Simulation summary

We ran DFT (r2SCAN) on Cu2Mo4O13(010) in P-1 (on: cation) and found that its cation-site CO adsorption energy is -0.76 eV, its cation-site H2O adsorption energy is -0.76 eV and its relative energy of adsorption ΔEad(CO) − ΔEad(H2O) at a surface metal or metalloid ion is 0.00 eV. We ran r²SCAN+rVV10 on C9H18ClNO2 in P21 and found that its ΔHf is -0.34 eV atom⁻¹. When the (100) surface of CaPtGe in Imm2 (10.8 Å film) is calculated with DFT-LDA, the E_vac − EF is 3.86 eV. When Ba2Zn2O2TeSe in P3m1 is calculated with hybrid DFT (HSE06), the ε∞ is 4.98, the n is 2.23, the optical birefringence is 0.255, the below-bandgap Fresnel reflectance is 0.145 and the electronic part of the polarisability (αel) is 26.6 Å³ per formula unit. When Ca4Al3Sn in Pmm2 is calculated with DFT (r2SCAN), the resistivity–mean free path product along the worst axis is 56.8 ×10⁻¹⁶ Ω m². We ran DFT (r2SCAN) on MnPt5As in P4/mmm and found that its real dielectric function ε1(633 nm) is -3.8 and its imaginary permittivity ε″ at 633 nm is 33. When La4Al3I6 in P-31m is calculated with DFT (r2SCAN), the largest site-resolved magnetic moment is 0.09 μ_B, the net magnetization is 0.02 T, the Fermi-level spin polarization magnitude is 27 % and the E(lowest non-FM order) − E(FM) is 5 meV per magnetic atom. When LiAl4InS4Se4 in P-42m is calculated with PET-OMAD-S (machine-learned potential), the ΔHf is -0.92 eV atom⁻¹. We ran DFT (r2SCAN) on glassy SiLaAlOx (Si:La:Al = 61:32:7) (remark: a learned potential made the glass) and found that its theoretical E_gap (incl. tail states) is 4.600 eV. We ran DFT (r2SCAN) on ThCu2P2 in P-3m1 (at 300 K) and found that its median free path of the heat carriers is 44 nm, its median vg (heat carriers) is 2.1 km s⁻¹ and its median phonon lifetime (heat-carrying modes) is 20 ps. When Sr2InSi2 in P4/mbm is calculated with DFT (r2SCAN), the average atomic basin volume of strontium from Bader analysis is 20.0 Å³, the average atomic basin volume of indium from Bader analysis is 33.2 Å³ and the average atomic basin volume of silicon from Bader analysis is 29.7 Å³. When C12H19BiN2O4S in Pc is calculated with r²SCAN+rVV10 shifted to the HSE06 gap, the refractive index n for 589 nm light polarised at 18° to the c axis is 1.67, the refractive index nb at 589 nm is 1.72 and the 589 nm refractive index along an indicatrix axis inclined at 35° to a is 1.78.